First-principles data

When orthorhombic Mn2SiO6 (space group Pbcn, no. 60) is calculated with r2SCAN+U, the shear modulus is 171 GPa and the modulus of elasticity is 420 GPa.
We ran r2SCAN+rVV10 on KTlSe (space group P21/m) and found that its shear modulus is 8 GPa and its modulus of elasticity is 22 GPa.
When monoclinic Zn3Cu2Pd2 (space group C2/m, no. 12) is calculated with DFT-r2SCAN, the shear modulus is 36.6 GPa, the modulus of elasticity is 101 GPa, the ν is 0.39, the density ρ is 9.59 g/cm3, the B is 148 GPa and the universal anisotropic index is 10.
When orthorhombic Bi2SF4 (space group Cmc21, no. 36) is calculated with r2SCAN+rVV10, the shear modulus is 28 GPa and the modulus of elasticity is 72 GPa.
When Y2AgC (space group R-3m) is calculated with DFT-r2SCAN, the shear modulus is 37.4 GPa, the modulus of elasticity is 96.1 GPa, the ν is 0.28, the density ρ is 5.84 g/cm3, the B is 73.5 GPa and the universal anisotropic index is 0.64.
We ran DFT-r2SCAN on hexagonal Ti3Te4 (space group P63/m, no. 176) and found that its shear modulus is 29 GPa and its modulus of elasticity is 66 GPa.
When trigonal AuCu2Y3Te6 (space group P31m, no. 157) is calculated with DFT-r2SCAN, the shear modulus is 23 GPa and the modulus of elasticity is 59 GPa.
We ran DFT-r2SCAN on triclinic Ga2La13 (space group P-1, no. 2) and found that its shear modulus is 12 GPa and its modulus of elasticity is 32 GPa.
When rhombohedral PtBa2Se (space group R-3m, no. 166) is calculated with r2SCAN+rVV10, the shear modulus is 21.4 GPa, the modulus of elasticity is 54.7 GPa, the ν is 0.28, the density ρ is 6.69 g/cm3, the B is 41.4 GPa and the universal anisotropic index is 1.4.
When Ti2MnCo3 (space group Cmmm) is calculated with DFT-r2SCAN, the shear modulus is 101 GPa, the modulus of elasticity is 253 GPa, the ν is 0.24, the density ρ is 7.08 g/cm3, the B is 165 GPa and the universal anisotropic index is 0.09.
We ran DFT-r2SCAN on Tm11S14 (space group P-1) and found that its shear modulus is 50 GPa and its modulus of elasticity is 123 GPa.
When MgHgSeS (space group P3m1) is calculated with r2SCAN+rVV10, the shear modulus is 15 GPa and the modulus of elasticity is 42 GPa.
When trigonal Al2ScGe2 (space group P-3m1, no. 164) is calculated with DFT-r2SCAN, the shear modulus is 38.7 GPa, the modulus of elasticity is 100 GPa, the ν is 0.29, the density ρ is 4.23 g/cm3, the B is 81.4 GPa and the universal anisotropic index is 0.92.
When monoclinic Mn3O10Se3 (space group C2/m, no. 12) is calculated with r2SCAN+U, the shear modulus is 24.2 GPa, the modulus of elasticity is 61.5 GPa, the ν is 0.27, the density ρ is 4.18 g/cm3, the B is 40.3 GPa and the universal anisotropic index is 0.75.
We ran DFT-r2SCAN on Sr2NiIrGa4 (space group Amm2) and found that its shear modulus is 33.9 GPa, its modulus of elasticity is 86.8 GPa, its ν is 0.28, its density ρ is 7.05 g/cm3, its B is 63.3 GPa and its universal anisotropic index is 0.85.
When tetragonal Al8CoZr2 (space group P4/mmm, no. 123) is calculated with DFT-r2SCAN, the shear modulus is 82.5 GPa, the modulus of elasticity is 200 GPa, the ν is 0.21, the density ρ is 4.22 g/cm3, the B is 117 GPa and the universal anisotropic index is 0.02.
When monoclinic Cu2La3Ge4 (space group C2/m, no. 12) is calculated with DFT-r2SCAN, the shear modulus is 55.0 GPa, the modulus of elasticity is 135 GPa, the ν is 0.23, the density ρ is 6.85 g/cm3, the B is 82.6 GPa and the universal anisotropic index is 0.13.
When monoclinic Au3Pd2Mg2 (space group C2/m, no. 12) is calculated with DFT-r2SCAN, the shear modulus is 37.8 GPa, the modulus of elasticity is 103 GPa, the ν is 0.36, the density ρ is 12.2 g/cm3, the B is 127 GPa and the universal anisotropic index is 0.96.
We ran r2SCAN+rVV10 on Cs2YbCl4 (space group I4/mmm) and found that its shear modulus is 9.3 GPa, its modulus of elasticity is 24.6 GPa, its ν is 0.32, its density ρ is 3.97 g/cm3, its B is 22.4 GPa and its universal anisotropic index is 3.5.
We ran DFT-r2SCAN on monoclinic Ni7Zr2 (space group C2/m, no. 12) and found that its shear modulus is 80.8 GPa, its modulus of elasticity is 213 GPa, its ν is 0.32, its density ρ is 8.67 g/cm3, its B is 197 GPa and its universal anisotropic index is 0.48.
When orthorhombic SnCa3F2 (space group Cmcm, no. 63) is calculated with DFT-r2SCAN, the shear modulus is 28 GPa and the modulus of elasticity is 70 GPa.
When monoclinic Zr6N5 (space group C2/m, no. 12) is calculated with DFT-r2SCAN, the shear modulus is 125 GPa, the modulus of elasticity is 316 GPa, the ν is 0.27, the density ρ is 7.06 g/cm3, the B is 226 GPa and the universal anisotropic index is 0.09.
When topaz (Al2SiO4F2) is calculated with DFT-r2SCAN, the shear modulus is 116 GPa, the modulus of elasticity is 282 GPa, the ν is 0.21, the density ρ is 3.56 g/cm3, the B is 164 GPa and the universal anisotropic index is 0.12. In the lab, it shows a Young's modulus of 300 GPa (topaz), a density of 3.56 g/cm³ (topaz) and a bulk modulus of 170.1 GPa (topaz, single crystal, 293 K, Reuss value from single-crystal elastic constants).
When monoclinic MgBi2S4 (space group C2/m, no. 12) is calculated with DFT-r2SCAN, the shear modulus is 13.6 GPa, the modulus of elasticity is 35.8 GPa, the ν is 0.32, the density ρ is 5.55 g/cm3, the B is 29.9 GPa and the universal anisotropic index is 14.